Calculated properties

According to DFT-r2SCAN, hexagonal lead tantalum selenide PbTaSe$_{2}$ [P$\bar{6}$m2] has an electric field gradient V$_{zz}$ at Pb of 42.6 ×10²¹ V/m², an EFG asymmetry parameter η at the Pb site of 0.00, an electric field gradient V$_{zz}$ at Ta of -12.1 ×10²¹ V/m², an EFG asymmetry parameter η at the Ta site of 0.00, a Ta quadrupolar coupling magnitude of 927 MHz and a highest-frequency Ta NQR line of 199 MHz.
According to OFR2, ZrRhPdAg [Pmmm] has a density of states within about 0.2 eV of the Fermi energy of 0.209 states/eV per atom and a mean Fermi velocity ⟨v$_{F}$⟩ of 3.951 10⁵ m/s.